Simulation summary

| formula | symmetry | system | method | remark | E<sub>vac</sub> − E<sub>F</sub> [eV] | experimental value |
|---|---|---|---|---|---|---|
| rock salt GaP | Fm-3m | (0 0 1) surface, 7.6-Å-thick slab | DFT (PBEsol) | doubtful | 4.99 | GaP (F-43m): work function 4.7 eV |